{"formula": "Ag2GaS3", "sg": "Cc", "xc": "PET-OMat-S (machine-learned potential)", "unit cell volume (Z = 4) [Å³]": 540.4}
{"formula": "W2Mo2Se7Te", "sg": "Pm, No. 6", "xc": "PBE+D3(BJ)", "cell volume V (12 atoms) [Å³]": 244.5, "volume per atom [Å³]": 20.37}
{"formula": "xifengite (Fe5Si3)", "xc": "DFT (r2SCAN)", "unit cell volume (Z = 2) [Å³]": 182.1}
{"formula": "LiAg7", "sg": "Fm-3m, No. 225", "xc": "DFT (r2SCAN)", "unit-cell volume (32 atoms) [Å³]": 545.6}
{"formula": "Ge2Te3", "sg": "R-3m", "xc": "rVV10", "unit cell volume (hexagonal axes) [Å³]": 433.5, "number of formula units Z": 3}
{"formula": "SrPt3Al2", "sg": "P6/mmm", "xc": "DFT (LDA)", "unit-cell volume (6 atoms) [Å³]": 105.8, "volume per atom [Å³]": 17.64}
{"formula": "Cd2SeTe", "sg": "C2, No. 5", "xc": "PET-OMAD-S (machine-learned potential)", "cell volume [Å³]": 746.1, "number of formula units Z": 6, "volume per atom [Å³]": 31.09}
{"formula": "Ba2CaPoO6", "sg": "C2/m", "xc": "r2SCANh", "unit cell volume (Z = 2) [Å³]": 313.8, "volume per atom [Å³]": 15.69}
{"formula": "Pd7Ir", "sg": "Fm-3m, No. 225", "xc": "HISS", "unit-cell volume [Å³]": 469.4, "number of formula units Z": 4, "volume per atom [Å³]": 14.67}
{"formula": "Zn2ScGa3O8", "sg": "R-3m, No. 166", "xc": "DFT (LDA)", "volume of the conventional unit cell (hexagonal axes, 42 atoms) [Å³]": 441.3}
{"formula": "α-ThSi2-type CaSi2", "xc": "DFT (LDA)", "conventional cell volume [Å³]": 232.2, "number of atoms in the cell": 12}
{"formula": "Ti2Ta", "sg": "P6/mmm", "xc": "DFT-PBEsol", "unit-cell volume [Å³]": 50.74, "number of atoms in the cell": 3}
{"formula": "CsSrH3", "sg": "Pm-3m, No. 221", "xc": "DFT-PBEsol", "unit cell volume (5 atoms) [Å³]": 110.7, "volume per atom [Å³]": 22.15}
{"formula": "Pb4S2SeTe", "sg": "P2/m, No. 10", "xc": "MACE-MPA-0 (machine-learned potential)", "unit cell volume [Å³]": 240.4, "number of formula units Z": 1}
{"formula": "Ba12MgAu6", "sg": "Im-3, No. 204", "xc": "DFT (r2SCAN)", "unit-cell volume [Å³]": 1647, "number of formula units Z": 2}
{"formula": "BaSnAsO", "sg": "P6_3mc, No. 186", "xc": "r2SCAN+rVV10", "cell volume V (8 atoms) [Å³]": 209.3}